- film of hexagonal Mg(0001) on tetragonal ZrH2(101): r²SCAN+rVV10 work per unit area to separate the interface into two free surfaces 1.43 J/m², smallest cross-interface atomic separation 2.10 angstrom, Φ(Mg) − Φ(ZrH2) 0.0231 eV
- film of body-centered tetragonal In(110) on cubic Fe4N(100): r²SCAN+rVV10 work per unit area to separate the interface into two free surfaces 2.58 J/m², smallest cross-interface atomic separation 2.63 angstrom, Φ(In) − Φ(Fe4N) -0.0878 eV
- film of tetragonal MoSi2(001) on monoclinic TaON(11-1): r²SCAN+rVV10 (remark: this method failed a lab check: work of separation) work per unit area to separate the interface into two free surfaces 2.11 J/m²
- film of tetragonal TaO2(100) on cubic VH2(111): r²SCAN+rVV10 work per unit area to separate the interface into two free surfaces 1.78 J/m², smallest cross-interface atomic separation 1.83 angstrom, Φ(TaO2) − Φ(VH2) -0.35 eV
- P63/mmc Ti2AlN(0001) on Pm-3m LaAlO3(110): r²SCAN+rVV10 (remark: this method failed a lab check: work of separation) work per unit area to separate the interface into two free surfaces 2.62 J/m²
- film of cubic BaO(100) on half-Heusler TmNiSb(100): r²SCAN+rVV10 work per unit area to separate the interface into two free surfaces 1.18 J/m², smallest cross-interface atomic separation 1.81 angstrom, dipole potential step across the interface -2.60 eV
- film of orthorhombic AlGaN2(100) [wurtzite (11-20)] on tetragonal Si3Ge(112) [diamond structure (110)]: r²SCAN+rVV10 work per unit area to separate the interface into two free surfaces 2.36 J/m², smallest cross-interface atomic separation 1.78 angstrom, dipole potential step across the interface -0.56 eV
- film of tetragonal Zr2Ni(211) on tetragonal TaAs(101), lattice match 4: r²SCAN+rVV10 work per unit area to separate the interface into two free surfaces 3.75 J/m², smallest cross-interface atomic separation 2.23 angstrom, Φ(Zr2Ni) − Φ(TaAs) -0.683 eV
- film of orthorhombic InPO4(011) on monoclinic AlGa3N4(010) [wurtzite (11-20)]: r²SCAN+rVV10 work per unit area to separate the interface into two free surfaces 1.35 J/m², smallest cross-interface atomic separation 1.82 angstrom
- film of trigonal Te(10-10) on rhombohedral LaAlO3(11-20): r²SCAN+rVV10 work per unit area to separate the interface into two free surfaces 0.38 J/m², smallest cross-interface atomic separation 2.91 angstrom, dipole potential step across the interface -0.16 eV
- film of tetragonal Hf3Si2(100) on Td-WTe2(001): r²SCAN+rVV10 work per unit area to separate the interface into two free surfaces 1.32 J/m², smallest cross-interface atomic separation 2.79 angstrom, Φ(Hf3Si2) − Φ(WTe2) -1.27 eV
- film of fluorite-type NiSi2(110) on rhombohedral Ba2NF(10-14): r²SCAN+rVV10 (remark: this method failed a lab check: work of separation) work per unit area to separate the interface into two free surfaces 1.82 J/m²
- film of TaN(10-11) (P-62m) on L12 Ni3Si(110): r²SCAN+rVV10 work per unit area to separate the interface into two free surfaces 3.89 J/m², smallest cross-interface atomic separation 1.88 angstrom, Φ(TaN) − Φ(Ni3Si) -0.37 eV
- film of cubic LaPd3(100) on monoclinic Ag2SiS3(001): r²SCAN+rVV10 (remark: this method failed a lab check: work of separation) work per unit area to separate the interface into two free surfaces 1.60 J/m²
- film of hexagonal WC(10-10) on cubic CoAl(110): r²SCAN+rVV10 work per unit area to separate the interface into two free surfaces 4.63 J/m², smallest cross-interface atomic separation 1.85 angstrom, Φ(WC) − Φ(CoAl) 0.430 eV
- film of cubic Na2Se(110) on tetragonal CuInSe2(110): r²SCAN+rVV10 work per unit area to separate the interface into two free surfaces 0.564 J/m², smallest cross-interface atomic separation 2.64 angstrom, dipole potential step across the interface -1.27 eV
- film of cubic ScPd3(111) on rhombohedral MgB9N(0001): r²SCAN+rVV10 (remark: this method failed a lab check: work of separation) work per unit area to separate the interface into two free surfaces 4.43 J/m²
- film of orthorhombic Cu3Ge(001) on tetragonal BaNb4O6(100): r²SCAN+rVV10 work per unit area to separate the interface into two free surfaces 2.27 J/m², smallest cross-interface atomic separation 2.14 angstrom, Φ(Cu3Ge) − Φ(BaNb4O6) 1.41 eV
- film of GaSe(0001) (P63/mmc) on rhombohedral Sb2TeSe2(0001): r²SCAN+rVV10 work per unit area to separate the interface into two free surfaces 0.236 J/m², smallest cross-interface atomic separation 3.67 angstrom
- Cmcm Zr3AlN(010) on Cmcm Sr2Ta2O7(010): r²SCAN+rVV10 (remark: this method failed a lab check: work of separation) work per unit area to separate the interface into two free surfaces 1.77 J/m²
- film of orthorhombic Pd3Te2(010) on hexagonal Hf3Al3C5(0001): r²SCAN+rVV10 work per unit area to separate the interface into two free surfaces 2.74 J/m², smallest cross-interface atomic separation 2.27 angstrom, Φ(Pd3Te2) − Φ(Hf3Al3C5) 1.52 eV
- F-43m BP(110) on I41/amd HfSiO4(101): r²SCAN+rVV10 work per unit area to separate the interface into two free surfaces 0.82 J/m², smallest cross-interface atomic separation 1.61 angstrom, dipole potential step across the interface 2.24 eV
- film of hexagonal CaP(10-10) on cubic AlP(110): r²SCAN+rVV10 work per unit area to separate the interface into two free surfaces 1.30 J/m², smallest cross-interface atomic separation 2.39 angstrom, dipole potential step across the interface -1.62 eV
- film of orthorhombic Ir2Si(001) on rhombohedral Sb2TeSe2(0001): r²SCAN+rVV10 (remark: this method failed a lab check: work of separation) work per unit area to separate the interface into two free surfaces 1.19 J/m²